Computed values

Crystal, Symmetry, Theory, Result
cubic perovskite PbSnO₃, Pm3̄m, DFT-PBEsol, volume of the unit cell 67.24 Å³; number of formula units Z 1
PtC, P312, r2SCAN+rVV10, volume of the unit cell (Z = 24) 592.3 Å³; volume per atom 12.34 Å³
GaAlO₃, R3m, MACE-MPA-0 (machine-learned potential), "volume of the unit cell (hexagonal axes, Z = 3) 147.2 Å³"
RuPtNiAl₃, P4mm, SevenNet-l3i5 (machine-learned potential), volume of the unit cell 81.04 Å³; number of atoms in the cell 6